Compound & Space group & Functional & Remark & Magnetic moment [μB/formula unit] \\
\hline
MnW3Fe2B4 & Amm2 & r²SCAN & another spin order may be lower & 6.63 \\
LuOsB$_{4}$ & Cmmm & r²SCAN & - & 0.00 \\
Sc$_{4}$C$_{3}$ & I$\bar{4}$3d & r²SCAN & - & 0.00 \\
Be$_{2}$NOF$_{5}$ & P3 & r2SCAN+rVV10 & - & 0.00 \\